First-principles data

Calculations on K2TlI3 in Immm with r²SCAN shifted to the HSE06 gap + SOC yield a n(0) of 1.96, an electronic contribution to the dielectric constant of 3.84, a n at 589 nm of 2.06, a long-wavelength birefringence of 0.050, a refractive-index anisotropy at 589 nm of 0.088 and an Abbe value of 12. With r2SCAN meta-GGA, we obtain for Al2MoO6 in P2_1/c a formation energy of -2.74 eV/atom. With r2SCAN meta-GGA, we obtain for Ba3CoC4 in C2/m a formation energy of -0.12 eV/atom. Calculations on Y2IrPdSi4 in Amm2 with r2SCAN meta-GGA yield a NN Ir–Si separation of 2.33 Å, a NN Pd–Si separation of 2.36 Å, a NN Y–Si separation of 3.08 Å and a NN Y–Pd separation of 3.14 Å. Calculations on a Ge vacancy defect in olivine-type Mg2GeS4 with r²SCAN with HSE06 band edges (remark: further charges may be stable) yield a zero-phonon energy for electron capture at a centre of charge +1 of 1.86 eV, a Franck-Condon shift dFC for capture of an electron by a center of charge +1 of 0.89 eV, a mean energy of the phonons coupled to electron capture by a center of charge +1 of 31 meV, a lower bound on the electron–phonon coupling strength (Huang–Rhys S) for electron capture at defect charge +1 of 29.0, a classical nonradiative multiphonon (NMP) barrier for electron capture in charge state +1 of 0.26 eV and a vertical emission energy for radiative electron capture by the +1 state of 0.97 eV. With r²SCAN+U shifted to the HSE06 gap, we obtain for NiTi3Sb2(PO4)6 in R3 a calculated absorption onset relative to the band gap of 0.01 eV, a lowest photon energy with direct absorption coefficient α_dir ≥ 10 μm⁻¹ of 2.03 eV and a limiting efficiency of a 0.5-micrometre-thick solar cell based on the direct absorption spectrum of 10.5 %. With an optimally tuned hybrid (PBE-based, with a spin-orbit correction), we obtain for cuprite copper(I) oxide a calculated direct–fundamental bandgap difference (optimally tuned hybrid functional) of 0.00 eV. With r2SCAN meta-GGA, we obtain for Al2BiSbTe4 in P2/m (external pressure of 3 GPa) a longest center-to-vertex distance in the Bi coordination polyhedron of 3.220 Å and a volume change of -5.520 %. With r²SCAN+rVV10, we obtain for Np(BH4)4 in P4_2/nmc a local magnetic moment on Np of 2.58 μ_B. Calculations on Sn5Se5S in C2/m with r²SCAN+rVV10 (remark: metallic, and in good metals electrons carry most of the heat) yield a ratio of bulk to shear moduli (K/G) of 2.24, a longitudinal speed of sound of 3.74 km/s, a transverse speed of sound of 1.98 km/s, an average sound velocity of 2.21 km/s, a Debye temperature θD of 221 K and a lower limit of lattice thermal conductivity of 0.48 W/m·K. With r²SCAN+rVV10 with HSE06 band edges, we obtain for Cl replacing O in PtOF2 in Pca2_1 (remark: further charges may be stable) an unpaired-electron count n_unp at a net charge of +1 of 0.00 and an unpaired-electron count n_unp at a net charge of 0 of 1. With HSE06 hybrid DFT, we obtain for the Cs2NaC6N9(11-20) surface in P6_3/m (outermost layer N, subsurface N, 4 C (out of C4N4), 4 N (out of C4N4) and N, from the bulk band edges) a surface ionization potential of 7.30 eV. Calculations on NbCoAuZn in P4mm with r2SCAN meta-GGA yield a NN Co–Zn separation of 2.50 Å, a NN Nb–Co separation of 2.64 Å and a NN Au–Zn separation of 2.76 Å. Calculations on the beta-strontium orthosilicate(10-1) surface with HSE06, as a correction to r²SCAN yield a surface IP (HSE06) of 6.39 eV and an E_vac − EC (HSE06) of 0.08 eV. With r2SCAN meta-GGA, we obtain for Ge3P4 in P-43m (temperature: 300 K) a heat-carrier mean free path (median) of 100 nm, a κ-weighted median phonon speed of 2.6 km/s and a median lifetime of the phonons responsible for heat conduction of 34 ps. Calculations on Ge2Te3 in R-3m with r²SCAN+rVV10 yield a germanium 4s density of states at the Fermi energy per eV per germanium atom of 0.27, a germanium 4p density of states at the Fermi energy per eV per germanium atom of 0.085, a tellurium 5s density of states at the Fermi energy per eV per tellurium atom of 0.008 and a tellurium 5p density of states at the Fermi energy per eV per tellurium atom of 0.60. With r2SCAN meta-GGA, we obtain for CaMg5Pt2 in Immm a K0 of 55 GPa. With r2SCAN meta-GGA, we obtain for Y3CoAl3 in C2/m a formation energy of -0.40 eV/atom. With r2SCAN meta-GGA, we obtain for Ag3Ge5P6 in I-43m a distance to the convex hull of 0.0 meV per atom, an atomisation energy per atom of 3.50 eV/atom and a theoretical density of 5.21 g/cm³. Calculations on LaY2AlO in P4/mmm with r2SCAN meta-GGA yield an average Bader charge of La of 1.00 e, an average Bader charge of Y of 1.29 e, an average Bader charge of Al of -2.01 e and an average Bader charge of O of -1.56 e. With r2SCAN meta-GGA, we obtain for Sc2Ni2Si in C2/c a spectral width of the hyperbolic regime of 0.00 eV and an avg. Im ε_inter for λ from 800 to 2500 nm of 40. Calculations on Cr3Ir13 in Amm2 with r2SCAN meta-GGA yield a mean nearest-neighbor separation of 2.661 Å, a lattice parameter a of 7.663 Å, a cell length b of 7.615 Å, a cell parameter along the c axis of 7.652 Å and an average of the 12 shortest interatomic distances from the Cr site of 2.699 Å. Calculations on Rh2PtZn4 in I4/mmm with r2SCAN meta-GGA yield a 400–700 nm absorption cross section per volume of a sphere in water in the small-particle limit of 16 μm²/μm³ and a 700–1350 nm absorption cross section per volume of a sphere in water in the small-particle limit of 4.4 μm²/μm³. With HSE06 hybrid DFT, we obtain for LiAlS2O8 in C2/m a calculated minimum direct energy gap of 8.173 eV. With r2SCAN meta-GGA, we obtain for Sc2Ag2C in R-3m a formation energy of -0.35 eV/atom. Calculations on Pb4GeS2Se3 in R-3m ((11-20) biaxial strain, ε = -1.5%) with r2SCAN meta-GGA yield a calculated Eg of 0.32 eV. Calculations on RbVO2(SO4)·3H2O in P2_1 with r2SCAN meta-GGA yield a C11 of 142 GPa, a C12 of 14.7 GPa, a C13 of 25.1 GPa, a C22 of 44.5 GPa, a C23 of 17.9 GPa and a C33 of 49.3 GPa. Calculations on WRh2Ir in Amm2 with r2SCAN meta-GGA yield an average volume per atom of 14.2 Å³/atom. With HSEsol, we obtain for CdI2-type titanium dichloride (remark: in its own antiferromagnetic order) a net spin moment of 0.00 μ_B/atom. Calculations on IrPt2Zn3 in Cmmm with r2SCAN meta-GGA yield a Fermi-level DOS including spin-orbit effects of 0.16 per eV per atom and a cohesive energy per atom with spin-orbit coupling (SOC) of 3.98 eV/atom. With r2SCAN meta-GGA, we obtain for Au8Zn2Sn in C2/m a NN Au–Zn separation of 2.66 Å and a NN Au–Sn separation of 2.80 Å. Calculations on ZrRuRhZn in Pmmm with r2SCAN meta-GGA yield a K0 of 192 GPa.